First-principles data

- NaIrTe2 (space group P-3m1): PET-OMAD-S (machine-learned potential) frequency of the lowest Γ-point optical mode (negative values denote imaginary frequencies) 114.8 cm⁻¹, orientation-averaged phonon thermal conductivity at 300 K 5.357 W m⁻¹ K⁻¹, basal-plane (⊥ c) lattice thermal conductivity at T = 300 K 7.501 W m⁻¹ K⁻¹, lattice thermal conductivity in the c direction at 300 K 1.067 W m⁻¹ K⁻¹, average κL at 300 K (isotopically pure) 5.413 W m⁻¹ K⁻¹
- tetragonal BaCaZn (space group P4/mmm): DFT (LDA) formation energy from the elements -0.06 eV atom⁻¹